Calculated properties

1. MgHgCd2S4 in I-42m: r2SCAN+rVV10 and r2SCAN electron Frohlich coupling 0.773, electron polaron binding 24 meV, electron polaron mass 0.21 m_e, hole Frohlich coupling 1.74, hole polaron binding 54 meV, mean longitudinal polar phonon 30 meV